First-principles data

## tetragonal SrMg$_3$In (P4/nmm, No. 129)
DFT (r2SCAN) results
conventional cell volume (Z = 2): 277.2 Å³

## monoclinic BaCa$_5$O$_6$ (C2/m, No. 12)
hybrid DFT (HSE06) results
volume of the conventional unit cell: 362.6 Å³
number of atoms in the cell: 24
volume per atom: 15.11 Å³

## CdZn2SeTe2 (P3m1)
DFT (PBEsol) results
unit cell volume (Z = 1): 168.3 Å³

## orthorhombic GaAl$_2$B$_2$N$_5$ (Imm2, No. 44)
PET-MAD-S 1.6 (machine-learned potential) results
volume of the conventional unit cell: 171.5 Å³
number of atoms in the cell: 20
volume per atom: 8.577 Å³